First-principles data

Bi2Se6Sr3 (R-3m), for T = 300 K; r²SCAN+rVV10; median phonon mean free path for heat conduction: 12 nm; median vg (heat carriers): 1.5 km s⁻¹; median heat-carrier lifetime: 8.1 ps
ZrTiCS (P-6m2); r2SCAN meta-GGA; L* value: 72; a* value: 0.00; b*: 12; chroma (C*ab): 12
MgNi4Y (F-43m); r2SCAN meta-GGA; inverse volume compressibility: 132 GPa
La4RuRh (C2/c); r2SCAN meta-GGA; width of the hyperbolic frequency range: 0.00 eV; interband ε2 averaged over 800–2500 nm: 34
GeNa2S4Zn (I-4); HSE06 hybrid DFT; computed band gap: 3.65 eV
LiBrO4·H2O (C2/c); r2SCAN meta-GGA; hole mass along the b-axis: 3.0 m_0
Ba2YFe3O8 (P4/mmm), at 600 K; r²SCAN+U; lattice heat conductivity: 2.5 W/(m K); lattice thermal conductivity without isotope scattering: 2.5 W/(m K); lattice thermal conductivity of a polycrystal with 100 nm grains: 2.1 W/(m K); lattice thermal diffusivity: 0.83 mm²/s; constant-volume heat capacity: 3.01 MJ/(m³ K); specific-heat-weighted anharmonic phonon linewidth in percent of frequency: 7.1
Ba2PdAsH (P21/m); r²SCAN+rVV10; principal EFG component Vzz at the As site: -8.36 ×10²¹ V/m²; electric field gradient asymmetry η at the arsenic nucleus: 0.29; magnitude of the As quadrupole coupling constant: 62.9 MHz; maximum arsenic nuclear quadrupole resonance (NQR) frequency: 31.9 MHz; principal EFG component Vzz at the H site: 0.76 ×10²¹ V/m²; electric field gradient asymmetry η at the hydrogen nucleus: 0.09